Calculated properties

compound  space group  system  observed  functional  remark  result
tetragonal Nb₃Ru₄Cu  I4/mmm, tetragonal  -  -  PBEsol+DMFT  -  electronic specific heat coefficient 6.592 mJ/(mol K²)
tetragonal NiCo₁₆FeS₁₆  P4/mmm, tetragonal  -  -  DFT (r2SCAN)  -  energy above the convex hull 72 meV/atom; cohesive energy 4.31 eV/atom; electronic density of states at the Fermi level N(E_F) 0.30 per eV per atom; unenhanced Sommerfeld coefficient γ 23.8 mJ/(mol K²); ρ_calc 5.63 g/cc
Hf2TiAlC4  Pmmm  -  -  DFT (PBEsol)  -  lowest optical phonon frequency at Γ (imaginary shown as negative) 127.9 cm⁻¹; average linear thermal expansion coefficient at 300 K 7.570 ppm/°C; macroscopic Grüneisen parameter at 300 K 1.859; C_p(300 K) 154.16 J/(mol K); S_298.15 145.60 J/(mol K)
WCo2Pt  I-4m2  (100) surface, 7.3 Å film  -  PBEsol+DMFT  -  electronic specific heat coefficient 40.76 mJ/(mol K²)
tetragonal La₄PtZn₃  P4/mmm, tetragonal  -  -  DFT (r2SCAN)  -  energy above the convex hull 42 meV/atom; cohesive energy 3.76 eV/atom; electronic density of states at the Fermi level N(E_F) 0.87 per eV per atom; unenhanced Sommerfeld coefficient γ 16.40 mJ/(mol K²); ρ_calc 7.57 g/cc; ΔE_f with SOC -0.529 eV/atom
orthorhombic NiZnGa  Amm2, orthorhombic  -  -  PBEsol+DMFT  -  electronic specific heat coefficient 2.862 mJ/(mol K²)
α-CaCr₂O₄  -  -  CaCr2O4 (phase not stated): heat capacity = 146.65 J/(mol K) (298 K)  r2SCAN+U  -  heat capacity at constant volume (50 K) 8.4 J/(mol K); heat capacity at constant volume (100 K) 36.4 J/(mol K); heat capacity at constant volume (200 K) 95.2 J/(mol K); heat capacity at constant volume (298 K) 128.1 J/(mol K); heat capacity at constant volume (600 K) 161.0 J/(mol K); heat capacity at constant volume (1000 K) 169.4 J/(mol K)
monoclinic IrS₄  P2₁/c, monoclinic  -  -  r2SCAN+rVV10  -  heat capacity at constant volume (50 K) 20.0 J/(mol K); heat capacity at constant volume (100 K) 53.5 J/(mol K); heat capacity at constant volume (200 K) 93.0 J/(mol K); heat capacity at constant volume (298 K) 108.0 J/(mol K); heat capacity at constant volume (600 K) 120.0 J/(mol K); heat capacity at constant volume (1000 K) 123.0 J/(mol K)
cubic Li₂RhIn  F-43m, cubic  -  -  PBEsol+DMFT  -  electronic specific heat coefficient 3.488 mJ/(mol K²)
YAuGa6  P4/mmm  -  -  DFT (r2SCAN)  -  energy above the convex hull 48 meV/atom; cohesive energy 3.41 eV/atom; electronic density of states at the Fermi level N(E_F) 0.19 per eV per atom; unenhanced Sommerfeld coefficient γ 3.52 mJ/(mol K²); ρ_calc 7.65 g/cc; ΔE_f with SOC -0.347 eV/atom
Mg2SiO4  P-3m1  -  Mg2SiO4 (forsterite, Pnma): heat capacity = 118.61 J/(mol K) (298.15 K)  DFT (r2SCAN)  -  heat capacity at constant volume (50 K) 6.3 J/(mol K); heat capacity at constant volume (100 K) 32.2 J/(mol K); heat capacity at constant volume (200 K) 84.0 J/(mol K); heat capacity at constant volume (298 K) 116.2 J/(mol K); heat capacity at constant volume (600 K) 154.7 J/(mol K); heat capacity at constant volume (1000 K) 166.6 J/(mol K)
tetragonal NiRh₃  I4/mmm, tetragonal  -  -  PBEsol+DMFT at 600 K with a fixed double counting  -  magnetic-ion contribution to the states at the poorer edge of the DMFT gap (0 if there is no gap or a wide band sets it) 0.00 %; electronic heat capacity coefficient by DMFT 24.12 mJ/(mol K²)
triclinic BaLaNbO₅  P-1, triclinic  -  -  PET-MAD, harmonic, at constant volume, on a structure that the potential relaxed and DFT didn't  -  harmonic phonon heat capacity at 298 K calculated with a machine-learned potential 164.8 J/(mol K)
Ru3IrO8  Immm  -  -  DFT (r2SCAN)  -  heat capacity at constant volume (50 K) 16 J/(mol K); heat capacity at constant volume (100 K) 64 J/(mol K); heat capacity at constant volume (200 K) 154 J/(mol K); heat capacity at constant volume (298 K) 210 J/(mol K); heat capacity at constant volume (600 K) 271 J/(mol K); heat capacity at constant volume (1000 K) 288 J/(mol K)
amorphous Al₃₀Ca₆₀Ga₁₀  -  -  -  DFT (r2SCAN)  a learned potential made the glass  phonon entropy at 300 K 4.47 k_B per atom; vibrational zero-point energy 27.3 meV/atom
orthorhombic Nb₅Rh₆Ga  Immm, orthorhombic  -  -  DFT (r2SCAN)  -  energy above the convex hull 0.0 meV/atom; cohesive energy 6.18 eV/atom; electronic density of states at the Fermi level N(E_F) 0.48 per eV per atom; unenhanced Sommerfeld coefficient γ 13.6 mJ/(mol K²); ρ_calc 10.38 g/cc